Simulation summary

Crystal & System & Functional & Remark & Sole stable charge state q [e] \\
\hline
ZnO & aluminum–sulfur defect pair (Al_Zn–S_O) & DFT-HSE06 & shallow levels aren't counted & 1 \\